{"formula": "Sr2AlSnSe5", "sg": "Cmc21, #36", "xc": "r2SCAN+rVV10", "strontium 4d density of states at the Fermi energy per eV per strontium atom": 0.076, "aluminum 3p density of states at the Fermi energy per eV per aluminum atom": 0.038, "tin 5s density of states at the Fermi energy per eV per tin atom": 0.71, "tin 5p density of states at the Fermi energy per eV per tin atom": 0.10, "selenium 4p density of states at the Fermi energy per eV per selenium atom": 0.27}
{"formula": "Zr2NbSn", "sg": "P4/mmm, #123", "xc": "r2SCAN", "zirconium 4d density of states at the Fermi energy per eV per zirconium atom": 0.62, "niobium 4d density of states at the Fermi energy per eV per niobium atom": 0.88, "tin 5s density of states at the Fermi energy per eV per tin atom": 0.017, "tin 5p density of states at the Fermi energy per eV per tin atom": 0.29}
{"formula": "SrPt2InGe", "sg": "P21/m, #11", "xc": "r2SCAN", "strontium 4d density of states at the Fermi energy per eV per strontium atom": 0.43, "platinum 5d density of states at the Fermi energy per eV per platinum atom": 0.29, "indium 5s density of states at the Fermi energy per eV per indium atom": 0.051, "indium 5p density of states at the Fermi energy per eV per indium atom": 0.56, "germanium 4s density of states at the Fermi energy per eV per germanium atom": 0.067, "germanium 4p density of states at the Fermi energy per eV per germanium atom": 0.45}
{"formula": "Ta2MoS6", "sg": "C2/m, #12", "xc": "r2SCAN+rVV10", "tantalum 5d density of states at the Fermi energy per eV per tantalum atom": 0.26, "molybdenum 4d density of states at the Fermi energy per eV per molybdenum atom": 0.84, "sulfur 3p density of states at the Fermi energy per eV per sulfur atom": 0.14}
{"formula": "La2Pd3AgAs4", "sg": "P-4m2, #115", "xc": "r2SCAN", "lanthanum 5d density of states at the Fermi energy per eV per lanthanum atom": 0.28, "lanthanum 4f density of states at the Fermi energy per eV per lanthanum atom": 0.11, "palladium 4d density of states at the Fermi energy per eV per palladium atom": 0.28, "silver 4d density of states at the Fermi energy per eV per silver atom": 0.073, "arsenic 4s density of states at the Fermi energy per eV per arsenic atom": 0.032, "arsenic 4p density of states at the Fermi energy per eV per arsenic atom": 0.33}
{"formula": "Mg12RhCu6", "sg": "Im-3", "xc": "r2SCAN", "rhodium 4d density of states at the Fermi energy per eV per rhodium atom": 0.28, "copper 3d density of states at the Fermi energy per eV per copper atom": 0.042}
{"formula": "BaCa2Zn2Sn2", "sg": "R-3m, #166", "xc": "r2SCAN", "barium 5d density of states at the Fermi energy per eV per barium atom": 0.24, "calcium 3d density of states at the Fermi energy per eV per calcium atom": 0.074, "zinc 3d density of states at the Fermi energy per eV per zinc atom": 0.002, "tin 5s density of states at the Fermi energy per eV per tin atom": 0.006, "tin 5p density of states at the Fermi energy per eV per tin atom": 0.062}
{"formula": "Sn2GeAsP2", "sg": "Fmm2, #42", "xc": "r2SCAN", "phosphorus 3p density of states at the Fermi energy per eV per phosphorus atom": 0.15}
{"formula": "FePd2Au", "sg": "P4/mmm, #123", "xc": "r2SCAN", "iron 3d density of states at the Fermi energy per eV per iron atom": 0.73, "palladium 4d density of states at the Fermi energy per eV per palladium atom": 0.13, "gold 5d density of states at the Fermi energy per eV per gold atom": 0.035}
{"formula": "SrZn2Al", "sg": "Pnma, #62", "xc": "r2SCAN", "strontium 4d density of states at the Fermi energy per eV per strontium atom": 0.60, "zinc 3d density of states at the Fermi energy per eV per zinc atom": 0.008, "aluminum 3p density of states at the Fermi energy per eV per aluminum atom": 0.38}
{"formula": "VRhPt2", "sg": "P4/mmm, #123", "xc": "r2SCAN", "vanadium 3d density of states at the Fermi energy per eV per vanadium atom": 1.41, "rhodium 4d density of states at the Fermi energy per eV per rhodium atom": 1.02, "platinum 5d density of states at the Fermi energy per eV per platinum atom": 0.64}
{"formula": "Hf2TiNi3PdAs4", "sg": "Pm, #6", "xc": "r2SCAN", "hafnium 5d density of states at the Fermi energy per eV per hafnium atom": 0.26, "titanium 3d density of states at the Fermi energy per eV per titanium atom": 0.42, "nickel 3d density of states at the Fermi energy per eV per nickel atom": 0.17, "palladium 4d density of states at the Fermi energy per eV per palladium atom": 0.063, "arsenic 4s density of states at the Fermi energy per eV per arsenic atom": 0.005, "arsenic 4p density of states at the Fermi energy per eV per arsenic atom": 0.058}
{"formula": "AcPd2Al3", "sg": "P6/mmm, #191", "xc": "r2SCAN", "actinium 6d density of states at the Fermi energy per eV per actinium atom": 0.60, "actinium 5f density of states at the Fermi energy per eV per actinium atom": 0.10, "palladium 4d density of states at the Fermi energy per eV per palladium atom": 0.20, "aluminum 3p density of states at the Fermi energy per eV per aluminum atom": 0.40}
{"formula": "Ni2InSi", "sg": "P63/mmc, #194", "xc": "r2SCAN", "nickel 3d density of states at the Fermi energy per eV per nickel atom": 0.25, "indium 5s density of states at the Fermi energy per eV per indium atom": 0.021, "indium 5p density of states at the Fermi energy per eV per indium atom": 0.14, "silicon 3p density of states at the Fermi energy per eV per silicon atom": 0.24}
{"formula": "MgPt", "sg": "P4/mmm", "xc": "r2SCAN", "platinum 5d density of states at the Fermi energy per eV per platinum atom": 0.10}
{"formula": "MgMn2Pt3", "sg": "P4/mmm", "xc": "r2SCAN", "manganese 3d density of states at the Fermi energy per eV per manganese atom": 0.17, "platinum 5d density of states at the Fermi energy per eV per platinum atom": 0.10}